DFT results

With HSE06+SOC, we obtain for conduction-band electrons in Rb2Li14Pb3O14 (space group Immm, No. 71) a 600 K Seebeck coefficient when doped to 1e+18 carriers per cubic centimeter of -512 μV K⁻¹, a 600 K Seebeck coefficient when doped to 1e+19 carriers per cubic centimeter of -316 μV K⁻¹, a 600 K Seebeck coefficient when doped to 1e+20 carriers per cubic centimeter of -139 μV K⁻¹ and a 600 K Seebeck coefficient when doped to 1e+21 carriers per cubic centimeter of -36 μV K⁻¹.
Calculations on conduction-band electrons in Si7C (space group P-43m, No. 215) with HSE06+SOC yield a 600 K Seebeck coefficient when doped to 1e+18 carriers per cubic centimeter of -43 μV K⁻¹, a 600 K Seebeck coefficient when doped to 1e+19 carriers per cubic centimeter of -173 μV K⁻¹ and a 600 K Seebeck coefficient when doped to 1e+20 carriers per cubic centimeter of -80 μV K⁻¹.